| Compound | Space group | Theory | Result |
|---|---|---|---|
| Co2PI | P-6m2 | PW91 | unit cell volume 65.13 Å³; number of atoms in the cell 4; volume per atom 16.28 Å³ |
| W | Cccm | PBEsol | unit cell volume (12 atoms) 193.0 Å³ |
| Cd2K2STeSe | Cm | SevenNet-l3i5 (machine-learned potential) | unit cell volume 465.0 Å³; number of atoms in the cell 14 |
| Al2LaNdSi2 | Imm2 | PET-OMat-S (machine-learned potential) | unit cell volume 268.2 Å³; number of atoms in the cell 12 |
| InGa2P3 | P3m1 | PBE | unit cell volume (Z = 1) 136.2 Å³ |
| cubic Laves phase Pt2Nd | - | PBE | volume of the unit cell 475.7 Å³; number of formula units Z 8; volume per atom 19.82 Å³ |
| NbLi7O6 | R3 | r2SCAN | volume of the conventional unit cell (hexagonal axes, 42 atoms) 384.3 Å³ |
| KCsPF6 | P3m1 | HSE06 | unit cell volume 175.3 Å³; number of atoms in the cell 9; volume per atom 19.48 Å³ |
| Nb3Ca2NaO10 | P4/mmm | r2SCAN | cell volume V 225.6 Å³; number of atoms in the cell 16 |
| NbInO4 | Cmmm | MACE-MPA-0 (machine-learned potential) | unit cell volume (Z = 2) 155.5 Å³ |
| RhIr2P3I5Cl | Cm | LDA | conventional cell volume 569.9 Å³; number of atoms in the cell 24 |
| LaFe2Si | R3m | PET-OMat-S (machine-learned potential) | cell volume (hexagonal axes) 217.8 Å³; number of formula units Z 3 |
| MnP-type RhGe | - | HSE06 | conventional cell volume (8 atoms) 118.3 Å³ |
| CuSiF6 | P-1 | r2SCAN | cell volume V (Z = 1) 86.72 Å³ |
| Co7Mn | Im-3m | MEAM (force field) | unit cell volume 177.7 Å³; number of formula units Z 2; volume per atom 11.11 Å³ |
| Ir3Ru4 | R-3m | r2SCAN | cell volume V (hexagonal axes) 289.8 Å³; number of formula units Z 3 |
| Pd2GeSi | P21/m | PET-OMat-S (machine-learned potential) | conventional cell volume 127.1 Å³; number of formula units Z 2; volume per atom 15.89 Å³ |
| scheelite-type MoPbO4 | - | LAK | volume of the conventional unit cell 372.2 Å³; number of atoms in the cell 24 |
| In5Sr | P6/mmm | optB86b-vdW | unit cell volume 164.9 Å³; number of atoms in the cell 6 |
| Sn2ZrHfAs2 | P4mm | r2SCAN | conventional cell volume (6 atoms) 129.4 Å³ |
| Ga2SrS4 | Fddd | r2SCAN | conventional cell volume (224 atoms) 5311 Å³; volume per atom 23.71 Å³ |
| GaTa3C2 | P63/mmc | PET-OMAD-S (machine-learned potential) | unit cell volume (Z = 2) 155.7 Å³ |
| ScLuH2ClI3 | P3m1 | rVV10 | conventional cell volume 370.7 Å³; number of formula units Z 2 |
| W6Ti | C2/m | SevenNet-l3i5 (machine-learned potential) | unit-cell volume 227.4 Å³; number of formula units Z 2 |
| Al2Mo3Nb3 | R32 | revPBE | unit cell volume (hexagonal axes, Z = 3) 396.9 Å³ |
| Ti2SSe2Te | P3m1 | r2SCAN+D3(BJ) | cell volume 274.0 Å³; number of formula units Z 2 |
| PdRh2Ti | P4/mmm | PBEsol | unit-cell volume (Z = 1) 55.64 Å³; volume per atom 13.91 Å³ |
| Al2B2N3Sb | Amm2 | PET-OMAD-S (machine-learned potential) | unit cell volume 226.4 Å³; number of atoms in the cell 16 |
| Pb2I2C2O6 | P21/c | r2SCAN+rVV10 | cell volume (24 atoms) 465.4 Å³; volume per atom 19.39 Å³ |
| InF3 | Pm-3m | PET-MAD-S 1.6 (machine-learned potential) | unit cell volume 70.55 Å³; number of atoms in the cell 4 |
| AlGa2P3 | P3m1 | GFN1-xTB (tight binding) | volume of the unit cell (Z = 1) 132.7 Å³ |
| Cd2Hg2SeTe3 | R3m | HSE06 | conventional cell volume (hexagonal axes) 811.1 Å³; number of formula units Z 3; volume per atom 33.80 Å³ |